First-principles data

When Sr2WTiO6 in C2/m (-2.4% strain applied along the [100] axis) is calculated with PBEsol+DMFT, the electronic specific heat coefficient C_el/T is 8.30 mJ/(mol K²).
We ran r2SCAN on SrFe2In3 in Cmcm and found that its E_hull is 249 meV per atom, its cohesive energy (E_coh) is 3.13 eV per atom, its N(E_F) is 0.50 per eV per atom, its γ_bare is 7.14 mJ/(mol K²) and its density ρ is 6.59 g/cm³.
When Sr6Mg23 in Fm-3m is calculated with r2SCAN, the C_V at 50 K is 218 J/(mol K), the C_V at 100 K is 484 J/(mol K), the C_V at 200 K is 647 J/(mol K), the C_V at 298 K is 687 J/(mol K), the C_V at 600 K is 713 J/(mol K) and the C_V at 1000 K is 719 J/(mol K).
We ran r2SCAN on La3BeCrS7 in P63 and found that its C_V at 50 K is 65 J/(mol K), its C_V at 100 K is 155 J/(mol K), its C_V at 200 K is 240 J/(mol K), its C_V at 298 K is 269 J/(mol K), its C_V at 600 K is 290 J/(mol K) and its C_V at 1000 K is 296 J/(mol K).
We ran PBEsol+DMFT on the (101) facet of FeCo2Al3 in P4/mmm (thickness t = 10.7 Å) and found that its electronic specific heat coefficient C_el/T is 34.752 mJ/(mol K²).
When the (11-20) facet of MoAlN2 in P3m1 (thickness t = 4.5 Å) is calculated with PBEsol+DMFT, the electronic specific heat coefficient C_el/T is 3.088 mJ/(mol K²).
When glassy Hf0.62Sc0.38O1.81 is calculated with r2SCAN+rVV10 (remark: a learned potential made the glass), the vibrational entropy at 300 K is 2.33 k_B per atom and the zero-point vibrational energy is 67.9 meV per atom.
We ran r2SCAN on Nb3VRu in C2/m and found that its E_hull is 66 meV per atom, its cohesive energy (E_coh) is 6.22 eV per atom, its N(E_F) is 0.62 per eV per atom, its γ_bare is 7.35 mJ/(mol K²) and its density ρ is 8.87 g/cm³.
We ran r2SCAN on Tm3Pt4 in R-3 (remark: 4f levels left out) and found that its E_hull is 0.0 meV per atom, its N(E_F) is 0.32 per eV per atom, its γ_bare is 5.39 mJ/(mol K²), its density ρ is 15.65 g/cm³ and its DFT+SOC formation energy is -1.368 eV per atom.
We ran r2SCAN on BaMg6Sn6 in Immm and found that its E_hull is 138 meV per atom, its cohesive energy (E_coh) is 2.66 eV per atom, its N(E_F) is 0.45 per eV per atom, its γ_bare is 13.9 mJ/(mol K²), its density ρ is 4.94 g/cm³ and its DFT+SOC formation energy is -0.208 eV per atom.
We ran r2SCAN on LaIr2 in Fd-3m and found that its heat capacity C_p at 300 K is 75.6 J/(mol K), its specific heat capacity at 300 K is 0.144 J/(g K) and its electronic heat capacity is 1.2 J/(mol K).
When Ba2CaMg3Sn4 in P-4m2 is calculated with r2SCAN, the E_hull is 56 meV per atom, the cohesive energy (E_coh) is 3.03 eV per atom, the N(E_F) is 0.33 per eV per atom, the γ_bare is 7.9 mJ/(mol K²), the density ρ is 4.62 g/cm³ and the DFT+SOC formation energy is -0.600 eV per atom.
When AgMg2GaTe4 in I-42m is calculated with r2SCAN+rVV10, the phonon entropy at 50 K is 64.8 J/(mol K), the phonon entropy at 100 K is 144.0 J/(mol K), the phonon entropy at 200 K is 256.8 J/(mol K), the phonon entropy at 298 K is 330.4 J/(mol K), the phonon entropy at 600 K is 466.4 J/(mol K) and the phonon entropy at 1000 K is 567.2 J/(mol K).
When YNiP in P63/mmc is calculated with r2SCAN, the E_hull is 0.0 meV per atom, the cohesive energy (E_coh) is 5.39 eV per atom, the N(E_F) is 0.53 per eV per atom, the γ_bare is 3.72 mJ/(mol K²) and the density ρ is 5.88 g/cm³.
We ran r2SCAN on HfNbCu2Si4 in P4mm and found that its E_hull is 4 meV per atom, its cohesive energy (E_coh) is 5.37 eV per atom, its N(E_F) is 0.17 per eV per atom, its γ_bare is 3.20 mJ/(mol K²), its density ρ is 7.31 g/cm³ and its DFT+SOC formation energy is -0.464 eV per atom.
We ran r2SCAN on tungsten tetraboride (WB4) in P63/mmc and found that its E_hull is 8 meV per atom, its cohesive energy (E_coh) is 6.79 eV per atom, its N(E_F) is 0.09 per eV per atom, its γ_bare is 1.05 mJ/(mol K²), its density ρ is 9.13 g/cm³ and its DFT+SOC formation energy is -0.231 eV per atom.
When YPd2Au in P4/mmm is calculated with r2SCAN, the E_hull is 10 meV per atom, the cohesive energy (E_coh) is 4.80 eV per atom, the N(E_F) is 0.18 per eV per atom, the γ_bare is 1.68 mJ/(mol K²), the density ρ is 11.63 g/cm³ and the DFT+SOC formation energy is -0.874 eV per atom.
When SrRu2O6 in P-31m is calculated with PBEsol+DMFT, the electronic specific heat coefficient C_el/T is 9.396 mJ/(mol K²).
When NbSiSe in P4/nmm is calculated with PBEsol+DMFT, the electronic specific heat coefficient C_el/T is 3.297 mJ/(mol K²).
We ran r2SCAN on Ta3Mn in Immm and found that its E_hull is 90 meV per atom, its cohesive energy (E_coh) is 6.75 eV per atom, its N(E_F) is 0.63 per eV per atom, its γ_bare is 5.92 mJ/(mol K²), its density ρ is 15.38 g/cm³ and its DFT+SOC formation energy is 0.010 eV per atom.
When Ti4Co5Ni in P4/mmm is calculated with r2SCAN, the E_hull is 61 meV per atom, the cohesive energy (E_coh) is 5.00 eV per atom, the N(E_F) is 0.51 per eV per atom, the γ_bare is 12.1 mJ/(mol K²) and the density ρ is 7.06 g/cm³.
We ran PET-MAD, harmonic, on a structure that the potential relaxed and DFT didn't on CoGe7 in P-3m1 and found that its upper-to-lower edge frequency ratio of the lowest phonon band gap (machine-learning potential, 1 if no gap) is 1, its zero-point energy from a machine-learned potential is 32.7 meV per atom and its vibrational entropy at 298 K from a machine-learning potential is 264.0 J/(mol K).
When V2CoNi2Si4 in P3m1 is calculated with PBEsol+DMFT, the electronic specific heat coefficient C_el/T is 46.386 mJ/(mol K²).
When HfPdGeSi in Pmn21 is calculated with PBEsol+DMFT, the electronic specific heat coefficient C_el/T is 3.748 mJ/(mol K²).